r2SCAN run on Ta5Tc3 [P4/mmm] finished: states at Fermi level with spin-orbit coupling = 0.29 per eV per atom
r2SCAN+rVV10 run on AgGaPoSe [I212121] finished: states at Fermi level with spin-orbit coupling = 0.007 per eV per atom
r2SCAN+rVV10 run on SbSe2 [P-3m1] finished: states at Fermi level with spin-orbit coupling = 0.53 per eV per atom
r2SCAN run on La3Rh7Sn2 [#166] finished: states at Fermi level with spin-orbit coupling = 0.99 per eV per atom
r2SCAN run on BaIrIn3 [#107] finished: states at Fermi level with spin-orbit coupling = 0.62 per eV per atom
r2SCAN+rVV10 run on Tl3U3VS8 [#166] finished: states at Fermi level with spin-orbit coupling = 0.26 per eV per atom
r2SCAN run on La5IrGe2 [#55] finished: states at Fermi level with spin-orbit coupling = 0.70 per eV per atom
r2SCAN run on CrNi14Ir [#38] finished: states at Fermi level with spin-orbit coupling = 1.09 per eV per atom, cohesive energy with spin-orbit coupling = 4.59 eV/atom
r2SCAN run on Y2MgPt3Ge4 [#115] finished: states at Fermi level with spin-orbit coupling = 0.30 per eV per atom
r2SCAN run on PtAu2Zn8 [#12] finished: states at Fermi level with spin-orbit coupling = 0.25 per eV per atom
r2SCAN run on La2Pd4AuP3 [#115] finished: states at Fermi level with spin-orbit coupling = 0.48 per eV per atom
r2SCAN run on TaMnGaC [#164] finished: states at Fermi level with spin-orbit coupling = 0.38 per eV per atom
r2SCAN run on RbRhUS3 [Cmcm] finished: states at Fermi level with spin-orbit coupling = 0.40 per eV per atom
r2SCAN run on InSn [Cmmm] finished: states at Fermi level with spin-orbit coupling = 0.48 per eV per atom
r2SCAN run on Ti3AuAl2 [Cmmm] finished: states at Fermi level with spin-orbit coupling = 0.52 per eV per atom
r2SCAN+rVV10 run on YSbSe [#139] finished: states at Fermi level with spin-orbit coupling = 0.08 per eV per atom
r2SCAN run on MgZrHg2 [#123] finished: states at Fermi level with spin-orbit coupling = 0.53 per eV per atom
r2SCAN run on FeIr3Zn2 [#65] finished: states at Fermi level with spin-orbit coupling = 0.36 per eV per atom, cohesive energy with spin-orbit coupling = 4.65 eV/atom
r2SCAN run on Cs3Pb4F12 [#229] finished: states at Fermi level with spin-orbit coupling = 0.15 per eV per atom
r2SCAN+rVV10 run on TlMn2Se4 [P2/m] finished: states at Fermi level with spin-orbit coupling = 0.39 per eV per atom
r2SCAN run on NiZnSb [#216] finished: states at Fermi level with spin-orbit coupling = 0.37 per eV per atom
r2SCAN run on Hf2AlGe [#11] finished: states at Fermi level with spin-orbit coupling = 0.45 per eV per atom
r2SCAN+rVV10 run on MnInSn2Se5 [#36] finished: states at Fermi level with spin-orbit coupling = 0.15 per eV per atom
r2SCAN run on Hf2Rh9Sn [#123] finished: states at Fermi level with spin-orbit coupling = 0.75 per eV per atom